Crystal; Space group; Functional; Result
rhombohedral Bi2SeCl; No. 166; r2SCAN+rVV10; "unit-cell volume (hexagonal axes) 761.5 Å³; number of formula units Z 6"
rhombohedral In3Mg2; No. 166; r2SCAN; "unit cell volume (hexagonal axes) 356.4 Å³; number of formula units Z 3"
orthorhombic CoRhMo2; No. 47; PET-OMat-S (machine-learned potential); unit-cell volume (4 atoms) 55.50 Å³
orthorhombic ordered Pd2Ge0.75Si0.25; No. 25; PBEsol; "unit cell volume 173.3 Å³; number of atoms in the cell 12; volume per atom 14.44 Å³"
tetragonal Ga5InFe2Lu8; No. 139; PET-OMat-S (machine-learned potential); unit-cell volume (32 atoms) 666.7 Å³
PbMoF6; R-3m; PBEsol; "unit cell volume (hexagonal axes) 329.3 Å³; number of atoms in the cell 24"
orthorhombic NiGd; No. 63; r2SCAN; volume of the unit cell (8 atoms) 163.0 Å³
Hg2Cd(TeO3)2; R3; r2SCAN; "cell volume V (hexagonal axes) 647.1 Å³; number of formula units Z 3"
ZnAm6Si2S14; P3; r2SCAN; "unit-cell volume 500.0 Å³; number of atoms in the cell 23"
tetragonal NbN; No. 109; SevenNet-0 (machine-learned potential); "cell volume 88.61 Å³; number of atoms in the cell 8"
cubic GaBa3O; No. 221; r2SCAN; "unit cell volume (5 atoms) 159.8 Å³; volume per atom 31.96 Å³"
tetragonal Ru2TaZr; No. 123; r2SCAN; "unit cell volume 66.05 Å³; number of formula units Z 1"
orthorhombic Sn3InAg4Au2; No. 38; r2SCAN; "conventional cell volume 423.7 Å³; number of atoms in the cell 20"
monoclinic PdLi2Cl6; No. 12; r2SCAN+rVV10; "volume of the unit cell 373.5 Å³; number of atoms in the cell 18"
orthorhombic NiNa2Ge; No. 63; r2SCAN; "unit-cell volume 333.0 Å³; number of atoms in the cell 16; volume per atom 20.81 Å³"
hexagonal Pb3BaO4; No. 190; r2SCAN; "conventional cell volume 336.2 Å³; number of formula units Z 2"